Computed values

- copper silicide Cu2Si (Cmcm, no. 63): r2SCAN+rVV10 unit cell volume (12 atoms) 141.5 Å³
- beryllium cadmium selenide BeCd3Se4 (P-43m, no. 215): DFT (LDA) cell volume V (8 atoms) 191.4 Å³
- Nb8Si11As5 (P4mm): DFT-r2SCAN cell volume (Z = 1) 382.3 Å³
- CdGaAsO (P-1): r2SCAN+rVV10 cell volume (32 atoms) 612.8 Å³
- CdAuSn (F-43m): DFT (LDA) cell volume V 266.5 Å³, number of atoms in the cell 12
- intermetallic W2Co3Ni3 (R32, no. 155): EAM (force field) unit cell volume (hexagonal axes, Z = 3) 301.6 Å³
- intermetallic TaMoNb4W6 (I4/mmm, no. 139): PET-MAD-S 1.6 (machine-learned potential) volume of the unit cell (Z = 2) 402.5 Å³
- yttrium scandium platinum antimonide YScPt2Sb2 (Pm, no. 6): DFT-r2SCAN volume of the conventional unit cell (24 atoms) 542.2 Å³
- In2NP (P-4m2): DFT-r2SCAN unit cell volume (Z = 2) 161.1 Å³
- scandium titanium phosphide ScTi4P5 (P6_3/mmc, no. 194): r2SCAN+rVV10 conventional cell volume (Z = 2) 319.8 Å³
- cobalt nickel tungsten phosphide CoNiW2P4 (P-3m1, no. 164): r2SCAN+rVV10 cell volume V (8 atoms) 105.1 Å³, volume per atom 13.14 Å³
- Hg3SnSe2Br6 (C2/m, no. 12): DFT-PBEsol unit-cell volume (24 atoms) 761.3 Å³
- RhSb3Se6S2 (C2/m, no. 12): rev-vdW-DF2 volume of the conventional unit cell (24 atoms) 583.6 Å³, volume per atom 24.32 Å³
- Co3RuB5 (P-1): DFT-r2SCAN conventional cell volume (36 atoms) 286.9 Å³
- rock-salt CdSe: DFT-r2SCAN cell volume 184.7 Å³, number of atoms in the cell 8, volume per atom 23.09 Å³
- intermetallic IrNiCu (P3m1, no. 156): MACE-MPA-0 (machine-learned potential) cell volume V (Z = 1) 38.03 Å³
- intermetallic Ti2CuAl2 (I4mm, no. 107): DFT-PBEsol unit cell volume (10 atoms) 147.1 Å³, volume per atom 14.71 Å³
- intermetallic W2Ru5Co (Amm2, no. 38): r2SCAN+rVV10 volume of the conventional unit cell 216.6 Å³, number of formula units Z 2, volume per atom 13.54 Å³
- Pb2V5O8(PO4)3 (P1, no. 1): r2SCAN+U conventional cell volume (30 atoms) 370.8 Å³
- iron vanadium oxide FeVO3 (P-1, no. 2): r2SCAN+U cell volume 103.9 Å³, number of atoms in the cell 10, volume per atom 10.39 Å³
- indium gallium nitride In2GaN3 (I-4m2, no. 119): DFT (LDA) cell volume V (12 atoms) 165.9 Å³
- intermetallic TiTaNbCo9 (P4mm, no. 99): DFT-PBEsol unit cell volume 135.9 Å³, number of atoms in the cell 12, volume per atom 11.33 Å³
- intermetallic Y4Cd3Hg (Im-3m, no. 229): DFT-PBEsol cell volume V (16 atoms) 398.9 Å³
- barium ruthenium oxide BaRu2O4 (Pmmn, no. 59): DFT-r2SCAN unit cell volume 192.2 Å³, number of atoms in the cell 14, volume per atom 13.73 Å³